Simulation summary

Formula	Symmetry	Case	Functional	Remark	Result
Sr3Al2As4	C2/c	Cr on Al's site, in the growth that favours it most	r2SCAN+rVV10 with HSE06 band edges	further charges may be stable	formation energy for E$_{F}$ in the middle of the band gap 0.46 eV
HoNi4Cd	F-43m	-	r2SCAN	-	ε″ (interband, 0.5 eV) 61; ε″ (interband, 0.75 eV) 73; ε″ (interband, 1 eV) 46; ε″ (interband, 1.25 eV) 41; ε″ (interband, 1.5 eV) 33; ε″ (interband, 2 eV) 18
LaRh (010) on an Y$_{2}$SiO$_{5}$ (10$\bar{1}$) substrate	-	-	r2SCAN+rVV10	-	shortest film–substrate distance 2.40 Å; dipole-induced potential shift at the interface -0.640 eV
Sn3Ge3Si4	R3m	-	r2SCAN	-	formation energy 0.1 eV per atom